Computed values

| Compound | Space group | Theory | Remark | Result |
|---|---|---|---|---|
| Ca2FeRhSn4 | Amm2 | DFT-r2SCAN | - | fractional change in magnetic moment per fractional change in volume 0.88; inverse volume compressibility 63.0 GPa |
| hexagonal Hf2S(10-10)/tetragonal PtS(100) | - | r2SCAN+rVV10 | - | shortest interatomic distance across the interface 2.54 Å; interface dipole (ID) -1.77 eV |
| amorphous Ge20Se59Te21 | - | r2SCAN+rVV10 | a learned potential made the glass; its conductivities tend to be high | Cahill-Pohl lower limit to the thermal conductivity at 300 K 0.24 W m⁻¹ K⁻¹; high-temperature minimum thermal conductivity (Cahill model) 0.24 W m⁻¹ K⁻¹; longitudinal wave velocity 2.10 km s⁻¹; S-wave velocity 1.13 km s⁻¹ |
| PbSn5Te6 | C2/m | SG4 | - | average volume per atom 31.0 Å^3/atom |